r2SCAN+D4 run on Bi2Sb2SeTe5 (space group P2/m) finished: unit cell volume (10 atoms) = 332.2 Å³, volume per atom = 33.22 Å³
LAK run on LiMg4GaP4 (space group C2/m) finished: cell volume (40 atoms) = 771.6 Å³
DFT (r2SCAN) run on Sc6AuAs2Se3 (space group C2/m) finished: cell volume (24 atoms) = 497.0 Å³, volume per atom = 20.71 Å³
DFT (r2SCAN) run on Sr3Ca7Au4 (space group C2/m) finished: unit cell volume = 923.2 Å³, number of formula units Z = 2, volume per atom = 32.97 Å³
DFT (r2SCAN) run on lithium metaniobate (space group Pca21) finished: conventional cell volume = 424.4 Å³, number of formula units Z = 8
hybrid DFT (HSE06) run on TiCu5 (space group Cmmm) finished: unit cell volume (Z = 2) = 153.1 Å³
r2SCAN-L run on HfTa (space group Pm-3m) finished: unit cell volume = 39.99 Å³, number of formula units Z = 1
DFT-PBEsol run on Ce3Pd3Bi4 (space group I-43d) finished: unit cell volume (40 atoms) = 968.8 Å³, volume per atom = 24.22 Å³
MACE-MPA-0 (machine-learned potential) run on aluminum orthoniobate (space group P-4m2) finished: unit cell volume = 61.34 Å³, number of formula units Z = 1, volume per atom = 10.22 Å³
PET-OMat-S (machine-learned potential) run on UAg2Si2 (space group I4/mmm) finished: volume of the conventional unit cell = 183.9 Å³, number of atoms in the cell = 10, volume per atom = 18.39 Å³
hybrid DFT (HSE06) run on Ta4Ir5P5 (space group I-4) finished: volume of the unit cell (Z = 2) = 494.3 Å³, volume per atom = 17.65 Å³
r2SCAN+rVV10 run on Ca2TiNbO6 (space group P21/c) finished: volume of the conventional unit cell (Z = 2) = 232.2 Å³
DFT (LDA) run on ordered Sn0.25Si0.25Ge0.5 (space group P3m1) finished: volume of the conventional unit cell (4 atoms) = 95.13 Å³, volume per atom = 23.78 Å³
DFT (r2SCAN) run on La2N (space group R-3m) finished: unit cell volume (hexagonal axes) = 239.5 Å³, number of formula units Z = 3
DFT (r2SCAN) run on Tc2Al2Ge (space group P-3m1) finished: unit-cell volume = 81.15 Å³, number of atoms in the cell = 5
DFT (r2SCAN) run on Sc5Ru3 (space group P63/mcm) finished: cell volume (16 atoms) = 301.1 Å³